Computed values

We ran PBEsol+D3(BJ) on chalcopyrite Ga0.5Al0.5N (remark: doubtful: it includes the strain energy of another functional's geometry) and found that its relative energy vs. the P-4m2 polymorph is -5.12 meV/atom.